Calculated properties

We ran r²SCAN on intermetallic MgRhGa [No. 107] and found that its unscreened free-electron (Drude) plasma energy is 4.80 eV, its smallest eigenvalue of the unscreened plasma frequency tensor is 4.70 eV, its energy of the lowest plasmon mode is 16.99 eV, its absorptance averaged over the solar spectrum in the opaque limit is 48 %, its VLT (10 nm film) is 33 % and its energy width ΔE of the hyperbolic window is 0.00 eV.